First-principles data

- SnAl2Zn2 (I4/mmm, #139): r²SCAN field gradient Vzz (Zn) -3.93 ×10²¹ V/m², field gradient's asymmetry (Zn) 0.00, quadrupole coupling size (Zn) 11.6 MHz, highest NQR line (Zn) 3.48 MHz, field gradient Vzz (Al) 0.72 ×10²¹ V/m², field gradient's asymmetry (Al) 0.00